DFT results

According to PET-OMat-S+D3(BJ) (machine-learned potential), monoclinic Ga5NPAs3 in Cm (at 8 GPa) has a mean atomic volume of 18 A^3/atom.